Computed values

## argyrodite Li6PO5Cl, neutral Cl interstitial, 52-atom cell
r2SCAN results
largest host-atom relaxation distance: 0.268 Å

## LaIn [Pmma]
r2SCAN results
plasma energy: 2.12 eV
r.m.s. Fermi speed: 3.83 ×10⁵ m/s
product of electrical resistivity ρ and carrier mean free path λ: 44.6 ×10⁻¹⁶ Ω m²
minimum plasma energy ħω_p: 2.00 eV
ωp,max: 2.35 eV
ρλ along the most favorable axis: 36.0 ×10⁻¹⁶ Ω m²

## Ca-Pt-Ag compound Ca8PtAg2 [No. 12]
r2SCAN results
Fermi-level DOS projected onto Ca 3d orbitals (per eV per Ca atom): 0.71
Fermi-level DOS projected onto Pt 5d orbitals (per eV per Pt atom): 0.10
Fermi-level DOS projected onto Ag 4d orbitals (per eV per Ag atom): 0.035

## CrRu4Ga3 [I4/mmm]
r2SCAN results
cell volume per atom: 13.4 Å^3/atom